Computed values

Task: estimate the r2SCAN+rVV10 result for Bi₄KPtRh₃Sr (P4/nmm).
Answer: crystallographic density D_x 9.77 g cm⁻³, energy above the convex hull of competing phases 63 meV atom⁻¹, atomisation energy per atom 4.04 eV atom⁻¹ and total DOS at the Fermi energy 0.58 per eV per atom

Task: estimate the r2SCAN meta-GGA result for amorphous cobalt-tungsten-boron (70 at.% Co, 8 at.% W and 22 at.% B) (remark: a learned potential made the glass).
Answer: dens. 9.650 g cm⁻³, average atomic coordination 12.1, average bond distance 2.420 angstrom and formation energy per atom 0.0662 eV atom⁻¹

Task: estimate the r2SCAN meta-GGA result for BaIrO₄Sr (I4mm).
Answer: crystallographic density D_x 7.758 g cm⁻³ and avg. NN distance r_NN 2.173 angstrom

Task: estimate the r2SCAN meta-GGA result for BaPb₆Sr (P3m1).
Answer: crystallographic density D_x 9.18 g cm⁻³, energy above the convex hull of competing phases 18 meV atom⁻¹, atomisation energy per atom 3.05 eV atom⁻¹ and total DOS at the Fermi energy 0.38 per eV per atom

Task: estimate the r2SCAN meta-GGA result for Ca2Fe2N3 (C2/m).
Answer: crystallographic density D_x 4.21 g cm⁻³, energy above the convex hull of competing phases 6 meV atom⁻¹ and atomisation energy per atom 4.71 eV atom⁻¹

Task: estimate the r2SCAN+rVV10 result for BiIn₃Te₂ (P3m1).
Answer: crystallographic density D_x 6.12 g cm⁻³, energy above the convex hull of competing phases 48 meV atom⁻¹ and atomisation energy per atom 2.84 eV atom⁻¹

Q: What does r2SCAN meta-GGA give for Br₉C₂La₅ (P1̄)?
A: The crystallographic density D_x is 5.20 g cm⁻³, the energy above the convex hull of competing phases is -25 meV atom⁻¹ and the atomisation energy per atom is 4.86 eV atom⁻¹.

Task: estimate the PBE0 result for Ba₁₆Hf₇MoO₃₂ (P4/mmm).
Answer: crystallographic density D_x 7.26 g cm⁻³ and energy above the convex hull of competing phases 0 meV atom⁻¹

Q: What does r2SCAN+rVV10 give for As₃In₄Li (R3̄m)?
A: The crystallographic density D_x is 5.46 g cm⁻³, the energy above the convex hull of competing phases is 107 meV atom⁻¹, the atomisation energy per atom is 2.95 eV atom⁻¹ and the total DOS at the Fermi energy is 0.12 per eV per atom.

Q: What does r2SCAN meta-GGA give for FeNb₂Ni₉ (P4/mmm)?
A: The crystallographic density D_x is 9.117 g cm⁻³, the avg. NN distance r_NN is 2.522 angstrom, the unit cell dimension a is 3.608 angstrom, the unit-cell edge length c is 10.77 angstrom and the average distance from the Nb site to its 12 nearest neighbors is 2.563 angstrom.

Q: What does r2SCAN+rVV10 give for amorphous Sn64In17Si10W9 oxide (remark: a learned potential made the glass)?
A: The mass density ρ_m is 6.33 g cm⁻³.

Q: What does r2SCAN meta-GGA give for CuSiW (Cmcm)?
A: The crystallographic density D_x is 12.14 g cm⁻³ and the total DOS at the Fermi energy is 0.38 per eV per atom.

Task: estimate the r2SCAN+rVV10 result for SeTe₂Y₂ (Ibam).
Answer: crystallographic density D_x 5.58 g cm⁻³

Q: What does r2SCAN meta-GGA give for amorphous Cu56B22P22 (remark: a learned potential made the glass)?
A: The mass density ρ_m is 5.94 g cm⁻³.

Q: What does r2SCAN+U+rVV10 give for Br₃RbTi (P1̄)?
A: The crystallographic density D_x is 4.02 g cm⁻³.

Q: What does r2SCAN meta-GGA give for La₂O₂Sr₂Te₃ (C2/m)?
A: The crystallographic density D_x is 5.362 g cm⁻³, the avg. NN distance r_NN is 2.569 angstrom, the unit cell dimension a is 14.46 angstrom, the b-axis length is 4.448 angstrom, the unit-cell edge length c is 9.805 angstrom and the β (conventional cell) is 121.5 deg.